DFT results

Calculations on GaY<sub>3</sub>Te<sub>2</sub> in Immm with r2SCAN+rVV10 (remark: metallic, and in good metals electrons carry most of the heat) yield a B/G of 1.72, a longitudinal sound velocity of 4.37 km s⁻¹, a speed of sound (transverse waves) of 2.50 km s⁻¹, an average elastic wave velocity v<sub>m</sub> of 2.78 km s⁻¹, a Debye temp. of 273 K and a lower limit of lattice thermal conductivity of 0.57 W/m·K.